Calculated properties

[r²SCAN] Co3GeSi2 (P6/mmm, #191): modulus of volume elasticity = 197 GPa